Simulation summary

AgZr$_{2}$ [Cmmm, no. 65] / MEAM (force field) / conventional cell volume (Z = 4) 253.2 Å³
Cs$_{2}$Ga$_{18}$Se$_{19}$ [P$\bar{6}$, no. 174] / r2SCAN+rVV10 / conventional cell volume 2439 Å³ / number of formula units Z 2
kesterite-type CZGeS / r2SCAN / conventional cell volume 297.4 Å³ / number of atoms in the cell 16
SbAlP2 [R3m] / PBE / conventional cell volume (hexagonal axes) 321.7 Å³ / number of formula units Z 3
La$_{2}$NbO$_{4}$ [R$\bar{3}$m, no. 166] / r2SCAN / conventional cell volume (hexagonal axes) 2025 Å³ / number of formula units Z 18
La$_{2}$MoO$_{6}$ [I$\bar{4}$2m, no. 121] / r2SCAN / conventional cell volume (Z = 2) 298.1 Å³
ZnIn2SiO6 [R-3] / PBE / conventional cell volume (hexagonal axes) 324.7 Å³ / number of formula units Z 3 / volume per atom 10.82 Å³
cubic SrF2 [Fm-3m] / PBEsol / conventional cell volume 190.9 Å³ / number of formula units Z 4
CaMg$_{5}$P$_{4}$ [P$\bar{3}$m1, no. 164] / HSE06 / conventional cell volume 204.3 Å³ / number of formula units Z 1
VWCr$_{2}$ [F$\bar{4}$3m, no. 216] / r2SCAN / conventional cell volume (16 atoms) 214.2 Å³ / volume per atom 13.39 Å³
SrBiO$_{2}$I [Cmcm, no. 63] / SevenNet-0 (machine-learned potential) / conventional cell volume 482.2 Å³ / number of atoms in the cell 20
YbHf(PO$_{4}$)$_{2}$ [C2/m, no. 12] / r2SCAN / conventional cell volume (Z = 2) 313.7 Å³